Computed values

| Formula | Space group | System | Method | Remark | Result | lab value |
|---|---|---|---|---|---|---|
| BaCaSbF7 | P21/c | - | r2SCAN meta-GGA | - | vibrational contribution to the free energy at 50 K 40 meV/atom; vibrational contribution to the free energy at 100 K 36 meV/atom; vibrational contribution to the free energy at 200 K 20 meV/atom; vibrational contribution to the free energy at 298 K -6 meV/atom; vibrational contribution to the free energy at 600 K -128 meV/atom; vibrational contribution to the free energy at 1000 K -347 meV/atom | - |
| PtCuGa | C2/m | - | r2SCAN meta-GGA | - | minimum Pt–Ga interatomic distance 2.50 Å; smallest copper–copper separation d$_{min}$ 2.60 Å | - |
| YbSnTeO$_6$ | P312 | - | r2SCAN meta-GGA | - | absolute value of the spin moment μ$_S$ at the Yb site (SOC included) 0.23 μB | - |
| LaPd2In | P63/mmc | - | r2SCAN meta-GGA | - | EPC constant λ 0.39; relative contribution of the three lowest phonon branches to λ 27 %; superconducting T$_c$ 0.14 K; anisotropic superconducting transition temperature 0.15 K; superconducting transition temperature from the McMillan formula 0.16 K; Allen–Dynes T$_c$ 0.16 K | - |
| YPS$_4$ homobilayer | - | - | r2SCAN+rVV10 | this method failed a lab check: work of separation | interfacial work of separation 0.219 J m-2 | - |
| Mg$_2$ZrO$_4$ | C2/m | - | r2SCAN meta-GGA | - | energy offset between the first and second valence bands 0.23 eV | - |
| HgCd$_3$Te$_4$ | P$\bar{4}$3m | Fe-for-Cd substitution | r2SCAN+rVV10 with HSE06 band edges | - | ZPL (e⁻ capture at q = +1) 0.83 eV; lattice reorganization energy λ (e⁻ capture, initial q = +1) 0.14 eV; average phonon energy for electron capture in charge state +1 16 meV; lower limit of the Huang-Rhys parameter for electron capture at q = +1 8.8; configuration-coordinate crossing-point barrier for electron capture by the +1 charge state 0.82 eV; emission peak energy for radiative electron capture in charge state +1 0.69 eV | - |
| InGa$_7$N$_8$ | Cm | Ga-site vacancy, 2a site (0.09, 0, 0.67), in equilibrium with the host's decomposition products | r2SCAN with HSE06 band edges | further charges may be stable | formation energy (E$_F$ = E$_g$/2) 6.17 eV | - |
| MgHgS2 | Pmn21 | - | HISS | - | lowest Γ-point phonon frequency excluding acoustic modes (imaginary reported as negative) 24.48 cm-1 | - |
| Ca$_2$Co$_2$GeC | Immm | - | r2SCAN meta-GGA | - | intraband plasma frequency 2.66 eV; Fermi velocity v$_F$ (rms) 5.21 ×10⁵ m/s; ρλ 40.2 ×10⁻¹⁶ Ω m²; ħω_p,min 0.50 eV; largest intraband plasma frequency 4.29 eV; resistivity × MFP along the best axis 15.9 ×10⁻¹⁶ Ω m² | - |
| Nb$_2$PtSe$_2$S$_4$ | C2/m | at a temperature of 300 K | r2SCAN+rVV10 | metallic, and in good metals electrons carry most of the heat; the lattice part leaves out scattering by electrons, so may be too high | intragranular κ$_{lat}$ along the a axis (grain size 100 nm) 1.2 W/m-K; κ$_L$ along b in a single 100 nm grain 16 W/m-K; c-axis lattice thermal conductivity of a single 100 nm grain 4.3 W/m-K | - |
| ZnGeF$_6$ (zinc hexafluorogermanate) | R$\bar{3}$ | - | r2SCAN meta-GGA | - | second-order elastic constant C$_{11}$ 69.6 GPa; second-order elastic constant C$_{12}$ -7.7 GPa; second-order elastic constant C$_{13}$ 32.7 GPa; second-order elastic constant C$_{33}$ 111 GPa; second-order elastic constant C$_{44}$ 51.8 GPa; second-order elastic constant C$_{14}$ -21.6 GPa | - |
| BaEr2Si3O10 | P21/m | - | r2SCAN meta-GGA | - | electron DOS mass m$_{de}$ 0.46 mₑ; effective density of states in the conduction band at room temperature 7.9e+18 cm^-3; CB1–CB2 separation 0.52 eV; hole effective mass m$_p$* 7.4 mₑ; m*$_{DOS}$,h 8.1 mₑ; N$_V$ (300 K) 5.7e+20 cm^-3 | - |
| delafossite silver aluminum oxide | R$\bar{3}$m | Al self-interstitial, equilibrated with the crystal's decomposition phases | r2SCAN with HSE06 band edges | further charges may be stable | formation energy (E$_F$ = E$_g$/2) 7.68 eV | - |
| YAB (yttrium aluminum borate) | - | Zr-for-Y substitution, at the allowed chemical potentials that minimize its formation energy | r2SCAN with HSE06 band edges | - | formation energy in the +1 charge state with the Fermi level at the valence band maximum -3.22 eV; formation energy in the 0 charge state with the Fermi level at the valence band maximum 1.52 eV; formation energy in the -1 charge state with the Fermi level at the valence band maximum 7.98 eV; formation energy in the -2 charge state with the Fermi level at the valence band maximum 14.50 eV; formation energy in the -3 charge state with the Fermi level at the valence band maximum 21.71 eV | - |
| HfO$_2$ (hafnium dioxide) | P2$_1$/c | Mo hopping between interstitial positions, monoclinic, charge state +2, unpaired electrons: 2 | r2SCAN meta-GGA | - | migration energy barrier along the [1 0 1] direction 2.84 eV; three-dimensional diffusion barrier (upper limit) 2.98 eV | - |
| SiS$_2$ (silicon disulfide) | I4/mcm | - | PBEsol+D3(BJ)+SOC | - | hole effective mass (harmonic mean over directions) 2.136 mₑ | - |
| L12 TaCo3 | Pm-3m | +0.8% biaxial strain in the (111) plane | LAK | - | electronic density of states near the Fermi level (within about 0.2 eV) 0.639 states/eV per atom; mean Fermi speed 2.849 10⁵ m/s; E(ε) − E(0) 2.627 meV/atom; avg. in-plane stress (+ = tension) 4.300 GPa | - |
| HoNiIn | P-62m | - | r2SCAN meta-GGA | - | average Bader charge of Ho 1.48 e; average Bader charge of Ni -1.09 e; average Bader charge of In -0.38 e | - |
| MnScAlS4 | Imma | at 300 K | r2SCAN meta-GGA | - | third-order force as a percentage of the second-order force for classical thermal displacements 19; four-phonon percentage of the total scattering rate of heat-carrying phonons 9; off-diagonal contribution to lattice thermal conductivity in percent 5 | - |
| full-Heusler TiFe$_2$Ge | - | - | HSE06 hybrid DFT | - | V/N 12 Å^3/atom | - |
| CrTaS$_4$ | P2/m | - | HSE06 hybrid DFT | - | theoretical E$_g$ (1L) 0.46 eV | - |
| MgMnFe$_2$C | P4/mmm | - | r2SCAN meta-GGA | - | intraband plasma frequency 2.05 eV; Fermi velocity v$_F$ (rms) 2.08 ×10⁵ m/s; ρλ 26.8 ×10⁻¹⁶ Ω m²; ħω_p,min 1.81 eV; largest intraband plasma frequency 2.45 eV; resistivity × MFP along the best axis 20.1 ×10⁻¹⁶ Ω m² | - |
| amorphous Ge22Si9Sb5Te64 | - | - | r2SCAN with HSE06's shift | a learned potential made the glass | index of refraction at 1550 nm 4.206 | - |
| Y$_5$Rh$_2$Sn | I4/mcm | - | r2SCAN meta-GGA | - | CIELAB lightness L* 76; color coordinate a* 1; b* (CIELAB color) 1; C* 2 | - |
| Ba$_4$SrTe$_5$ | I4/mmm | - | r2SCAN+rVV10 | - | convex hull distance ΔE$_{hull}$ 11 meV/atom; cohesion energy 4.42 eV atom⁻¹; theoretical density 5.04 g/cm³; SOC-corrected formation energy -2.081 eV atom⁻¹ | - |
| PdAg2Zn5 | I4/mmm | - | r2SCAN meta-GGA | - | ⟨V$_{Bader}$⟩(Pd) 17.9 Å³; ⟨V$_{Bader}$⟩(Ag) 17.3 Å³; ⟨V$_{Bader}$⟩(Zn) 13.1 Å³ | - |
| LiY$_7$Cu$_{15}$TaO$_{32}$ | P1 | - | r2SCAN+U | - | B$_0$ 173 GPa | - |
| La$_6$RhO$_{12}$ | R$\bar{3}$ | - | r2SCAN meta-GGA | - | formation energy per atom -3.1 eV atom⁻¹ | - |
| Cs2NpIr3O12 | R-3m | - | r2SCAN meta-GGA | - | absolute value of the spin moment μ$_S$ at the Np site (SOC included) 0.93 μB | - |
| EuHg3 | P63/mmc | - | r2SCAN meta-GGA | - | ⟨V$_{Bader}$⟩(Eu) 20.6 Å³; ⟨V$_{Bader}$⟩(Hg) 27.8 Å³ | - |
| C40 tungsten disilicide | - | - | MN15 | - | theoretical E$_g$ 1.8 eV | WSi2 (hexagonal, P6222): band gap = 0.4 eV (film, thermal gap from intrinsic region above 800 K, metastable phase, sheet resistivity vs temperature) |